ScAuGe (P-62m) | r2SCAN meta-GGA | E_hull 17 meV/atom | E_coh 4.55 eV atom⁻¹ | total DOS at the Fermi energy 0.17 per eV per atom | γ_band 1.17 mJ/(mol K²) | crystal density 9.55 g/cm³ | heat of formation with spin-orbit effects included -0.786 eV atom⁻¹
AlNb2Pd (P4/mmm, no. 123) | r2SCAN meta-GGA | E_hull 87 meV/atom | E_coh 5.52 eV atom⁻¹ | total DOS at the Fermi energy 0.61 per eV per atom | γ_band 5.72 mJ/(mol K²) | crystal density 8.13 g/cm³
Co6W7 (R-3m, no. 166) | r2SCAN meta-GGA | E_hull 91 meV/atom | E_coh 6.38 eV atom⁻¹ | total DOS at the Fermi energy 0.84 per eV per atom | γ_band 25.6 mJ/(mol K²) | crystal density 16.12 g/cm³ | heat of formation with spin-orbit effects included 0.099 eV atom⁻¹
Ca2Sb (P4/nmm, no. 129) | r2SCAN+rVV10 | E_hull 57 meV/atom | E_coh 3.42 eV atom⁻¹ | total DOS at the Fermi energy 0.12 per eV per atom | γ_band 0.87 mJ/(mol K²) | crystal density 3.63 g/cm³ | heat of formation with spin-orbit effects included -1.008 eV atom⁻¹ [expt.: Ca2Sb (I4mm): density 3.65 g/cm³ (single crystal)]
Ga3IrZr2 (Cm, no. 8) | r2SCAN meta-GGA | E_hull 59 meV/atom | E_coh 5.23 eV atom⁻¹ | total DOS at the Fermi energy 0.54 per eV per atom | γ_band 7.62 mJ/(mol K²) | crystal density 9.30 g/cm³ | heat of formation with spin-orbit effects included -0.732 eV atom⁻¹
V3NiIr2Ga2Al (Amm2) | r2SCAN meta-GGA | E_hull 102 meV/atom | E_coh 5.20 eV atom⁻¹ | total DOS at the Fermi energy 0.44 per eV per atom | γ_band 9.36 mJ/(mol K²) | crystal density 10.35 g/cm³ | heat of formation with spin-orbit effects included -0.510 eV atom⁻¹
Ag5Ge2Te7 (C2) | r2SCAN+rVV10 | E_hull 14 meV/atom | E_coh 3.01 eV atom⁻¹ | total DOS at the Fermi energy 0.40 per eV per atom | γ_band 13.2 mJ/(mol K²) | crystal density 6.13 g/cm³ | heat of formation with spin-orbit effects included -0.049 eV atom⁻¹
Zr3TiC2Se2 (P3m1) | r2SCAN meta-GGA | E_hull 20 meV/atom | E_coh 6.58 eV atom⁻¹ | total DOS at the Fermi energy 0.20 per eV per atom | γ_band 3.76 mJ/(mol K²) | crystal density 6.64 g/cm³